Calculated properties

* hexagonal Al2AgB6 (space group P6/mmm): DFT (PBEsol) conventional cell volume (Z = 1) 81.75 Å³, volume per atom 9.083 Å³
* rhombohedral Sr2N (strontium subnitride) (space group R-3m): rev-vdW-DF2 conventional cell volume (hexagonal axes) 259.8 Å³, number of atoms in the cell 9
* rhombohedral Ni9Ti2Y (space group R-3m): DFT (PBEsol) conventional cell volume (hexagonal axes) 448.6 Å³, number of formula units Z 3
* Ca2NbO4F (space group Pnma): hybrid DFT (HSE06) conventional cell volume 469.8 Å³, number of formula units Z 4